## ZnIn2SnAs4 (I-42m), neutral Sn vacancy, Sn-rich
r²SCAN+rVV10 results
remark: ends as As on Sn's site beside a vacancy of As
net moment change: 0.0 Bohr magnetons

## Ba-Pd-Al-Sn compound Ba₂Pd₆AlSn (C2/m, #12)
r2SCAN meta-GGA results
ratio of absorption cross-section to particle volume for a small sphere suspended in water at wavelengths of 400 to 700 nm: 19 μm²/μm³
ratio of absorption cross-section to particle volume for a small sphere suspended in water at wavelengths of 700 to 1350 nm: 6.5 μm²/μm³